{"formula": "F4 K2 Nb1", "sg": "I4/mmm, No. 139", "xc": "r2SCAN", "unit-cell volume (14 atoms) [Å³]": 241.8}
{"formula": "Pb3ZnSTe2Se", "sg": "Pm", "xc": "PET-OMAD-S (machine-learned potential)", "unit-cell volume [Å³]": 238.2, "number of atoms in the cell": 8, "volume per atom [Å³]": 29.78}
{"formula": "LiAlH4", "sg": "Pbcn", "xc": "r2SCAN", "unit-cell volume [Å³]": 201.8, "number of formula units Z": 4}
{"formula": "Cs2 H6 Si1", "sg": "Fm3̄m, No. 225", "xc": "HSE06", "unit-cell volume [Å³]": 622.2, "number of atoms in the cell": 36}